formula  space group  method  remark  result
CuBe  P213  DFT-r2SCAN  -  unit-cell volume 78.24 Å³; number of atoms in the cell 8; volume per atom 9.780 Å³
TaV2Mo3  Cmmm  PET-MAD-S 1.6 (machine-learned potential)  -  unit-cell volume 184.1 Å³; number of atoms in the cell 12
MgCu2SnTe4  I-42m  DFT-PBEsol  -  unit-cell volume 469.7 Å³; number of formula units Z 2; volume per atom 29.36 Å³
IrNiSi  P63/mmc  revPBE  -  unit-cell volume 75.00 Å³; number of formula units Z 2; volume per atom 12.50 Å³
Mo2O3  R-3c  r2SCAN+U  -  unit-cell volume (hexagonal axes) 1067 Å³; number of atoms in the cell 90
MgNb2O6  C2/m  SevenNet-0 (machine-learned potential)  -  unit-cell volume (18 atoms) 233.4 Å³; volume per atom 12.97 Å³
Li3PbBi3ZnCl16  P2  r2SCAN+rVV10  -  unit-cell volume (Z = 1) 609.4 Å³
PbBe2ZnSe4  Pm  SevenNet-l3i5 (machine-learned potential)  -  unit-cell volume (8 atoms) 187.5 Å³
MnCrOF5  P1  r2SCAN+rVV10  -  unit-cell volume (8 atoms) 89.52 Å³
hexagonal Ni2P  -  DFT-PBE  -  unit-cell volume (9 atoms) 100.8 Å³
Ba2AlO4  I4/mmm  SCAN+rVV10  -  unit-cell volume (Z = 2) 201.7 Å³; volume per atom 14.41 Å³
Cr6MnCoSn4  I4mm  N12  doubtful  unit-cell volume (Z = 2) 333.8 Å³; volume per atom 13.91 Å³
CaCoF4  I41/a  DFT-HSE06  -  unit-cell volume 309.8 Å³; number of formula units Z 4
CaPb2Cd5O8  I4/mmm  DFT-r2SCAN  -  unit-cell volume 458.9 Å³; number of atoms in the cell 32; volume per atom 14.34 Å³
Hf5S6Se4  C2/m  PET-OMat-S+D3(BJ) (machine-learned potential)  -  unit-cell volume (30 atoms) 683.9 Å³; volume per atom 22.80 Å³
Au2CuPSe4  I-4  MACE-MPA-0 (machine-learned potential)  -  unit-cell volume (Z = 2) 379.0 Å³
GeSi6C7  R3m  optB88-vdW  -  unit-cell volume (hexagonal axes, 42 atoms) 499.3 Å³; volume per atom 11.89 Å³
Ga3Nb12AsO36  Cm  r2SCANh  -  unit-cell volume 1280 Å³; number of formula units Z 2; volume per atom 12.31 Å³
BiFeO3  R3m  DFT-PBE  not the ground state  unit-cell volume (hexagonal axes) 189.0 Å³; number of atoms in the cell 15
YSF  C2/m  PET-MAD-S 1.6 (machine-learned potential)  -  unit-cell volume 232.7 Å³; number of atoms in the cell 12
Cs2SrMgBi2  P-4m2  DFT-r2SCAN  -  unit-cell volume 266.8 Å³; number of formula units Z 1; volume per atom 44.47 Å³
CoGaF7  P-1  r2SCAN+U  -  unit-cell volume 214.0 Å³; number of formula units Z 2; volume per atom 11.89 Å³
Sr2ZrTiS6  P-3m1  DFT-PBE  -  unit-cell volume 237.7 Å³; number of formula units Z 1; volume per atom 23.77 Å³
PbMg15Te16  P-4m2  DFT-r2SCAN  -  unit-cell volume 1106 Å³; number of formula units Z 1